Simulation summary

Compound & Space group & Case & Method & Remark & Result & expt. \\
\hline
LaPtAl & P63/mmc & - & r²SCAN & - & density 8.56 g/cm³; energy above competing phases 93 meV/atom; cohesive energy 5.43 eV/atom; states at Fermi level 0.77 per eV per atom & - \\
AgCsTe & #129 & - & r2SCAN+rVV10 & - & net magnetic moment 0.0 μB/atom & - \\
Ca in a 600 nm thick Ga$_{21}$In$_{15}$N$_{36}$ layer doped to 1 × 10¹⁷ cm⁻³ & - & - & VASP (PBE+U) & - & level above the valence edge 0.4558 eV; solar efficiency 19.6 % & - \\
La$_2$S$_4$SeZr & #55 & - & HSE & - & theoretical band gap 0.7 eV & - \\
BCdLiS$_3$ & #9 & - & r2SCAN+rVV10 & - & net magnetic moment 0.0 μB/atom & - \\
F$_6$KMg$_2$Rb & #225 & - & PBE+D4 & - & volume 14 Å³/atom & - \\
BaLuBiS4 & Pnma & - & GGA-PBEsol & - & static dielectric constant 22 & - \\
N$_3$Na$_3$W & #36 & - & r²SCAN & - & theoretical least direct gap 2.32 eV & - \\
D022 NbAl3 & I4/mmm & - & GGA-PBEsol & - & lattice constant a 3.823 Å; lattice constant c 8.569 Å; density 4.609 g/cm³; mean distance to the nearest neighbour 2.703 Å & a = 3.844, c = 8.605 Å (D022); NbAl3 (tetragonal, I4/mmm): density = 4.46 g/cm³ (theoretical density) \\
KScTe$_2$ & #166 & - & GGA-PBEsol & doubtful & mean electronic relative permittivity 8.647; mean lattice thermal conductivity at 300 K 3.144 W/(m K); lattice thermal conductivity across the c axis at 300 K 3.526 W/(m K); lattice thermal conductivity along the c axis at 300 K 2.381 W/(m K); mean lattice thermal conductivity at 300 K with a single isotope of each element 3.194 W/(m K); long-wavelength refractive index (mean over directions) 2.941 & - \\
anatase-type O$_2$Sn & #141 & - & HSE & - & theoretical least direct gap 3.95 eV & O2Sn (rutile, P42/mnm): band gap = 3.5 eV \\
As$_2$Co$_2$Rb & #139 & - & r²SCAN & - & density 5.81 g/cm³; energy above competing phases -50 meV/atom; cohesive energy 3.55 eV/atom; states at Fermi level 0.36 per eV per atom & - \\
BaGa(BO3)F2 & P63/m & - & r²SCAN & - & density 5.08 g/cm³; energy above competing phases -23 meV/atom; cohesive energy 5.72 eV/atom & - \\
zincblende BeSe & #216 & - & DFT-LDA & - & volume 17 Å³/atom & - \\
alpha-ZrNI & Pmmn & sheet, 2 layers & DFT-LDA & - & cleavage energy 0.2 J/m2 & - \\
VSbO4 & P21/m & - & r2SCAN+rVV10 & - & formation energy -2.1 eV/atom & - \\
10 µm zinc-blende AlN layer doped at 4×10¹⁶ cm⁻³ & - & - & GGA-PBEsol & - & energy above the binaries 22.7 meV per atom & - \\
Cl$_6$In$_2$Ti & #225 & - & PBEsol, harmonic & - & lowest optical phonon at Γ (negative if imaginary) by PBEsol -40 cm⁻¹; highest phonon at Γ without the LO shift by PBEsol 332 cm⁻¹; lowest phonon among the waves that double the cell (negative if imaginary) by PBEsol -40 cm⁻¹; most imaginary phonon (negative, or 0 if there is none) by PBEsol -40 cm⁻¹; top of the phonon spectrum by PBEsol 373 cm⁻¹ & - \\
rocksalt BaTe & #225 & biaxially strained by -2% in the (001) plane & revPBE & doubtful & mean electron effective mass 0.26 m_e & - \\
RbMgBO3 & P213 & - & r²SCAN & - & hole self-trapping energy 1.04 eV; depth of the self-trapped hole's level 2.82 eV & - \\
O$_6$Sc$_2$SrTh & #123 & - & r²SCAN & - & formation energy -3.6 eV/atom & - \\
I$_6$Pb$_2$Sr & #162 & - & r2SCAN+rVV10 & - & density 5.38 g/cm³; cohesive energy 3.01 eV/atom & - \\
BaC$_6$CdCu$_2$N$_6$ & #1 & - & r²SCAN & - & theoretical band gap 2.3 eV & - \\
MnBeSi & P4/nmm & - & r2SCAN+rVV10 & - & largest atomic moment 2.29 μB; magnetisation 0.00 T; size of the spin polarisation at Fermi level 0.0 %; lead of parallel spins over the best other order -60 meV per magnetic atom & - \\